formula	functional	entropy of lattice vibrations at 50 K [J/(mol K)]	entropy of lattice vibrations at 100 K [J/(mol K)]	entropy of lattice vibrations at 200 K [J/(mol K)]	entropy of lattice vibrations at 298 K [J/(mol K)]	entropy of lattice vibrations at 600 K [J/(mol K)]	entropy of lattice vibrations at 1000 K [J/(mol K)]
murdochite-type Mg<sub>6</sub>MnO<sub>8</sub>	r2SCAN+U	3	22	106	200	418	600